Computed values

r2SCAN run on CaLa3Zn2 (space group Pmc21) finished: DOS at the Fermi level = 0.77 per eV per atom
r2SCAN run on tetragonal V₃P (space group P4₂/n) finished: DOS at the Fermi level = 0.64 per eV per atom
r2SCAN run on trigonal GaMoNbC (space group P3̄m1) finished: DOS at the Fermi level = 0.46 per eV per atom
r2SCAN run on tetragonal PtRh₆V (space group P4/mmm) finished: DOS at the Fermi level = 1.05 per eV per atom
r2SCAN run on CrNi5 (space group P-62m) finished: DOS at the Fermi level = 0.86 per eV per atom
r2SCAN run on cubic NiCoHf₂ (space group Fm3̄m) finished: DOS at the Fermi level = 0.70 per eV per atom
r2SCAN+rVV10 run on rhombohedral Sn₂AgSb (space group R3̄m) finished: DOS at the Fermi level = 0.39 per eV per atom
r2SCAN run on HfPd6Sn (space group P4/mmm) finished: DOS at the Fermi level = 0.19 per eV per atom
r2SCAN run on orthorhombic GaBa₂Ge₃ (space group Fmmm) finished: DOS at the Fermi level = 0.53 per eV per atom
r2SCAN run on tetragonal Cu₉Ni₂La (space group I4₁/amd) finished: DOS at the Fermi level = 0.48 per eV per atom
r2SCAN run on cubic manganese mononitride (space group F4̄3m) finished: DOS at the Fermi level = 0.69 per eV per atom
r2SCAN+rVV10 run on AgAuTeSe3 (space group P21/m) finished: DOS at the Fermi level = 0.023 per eV per atom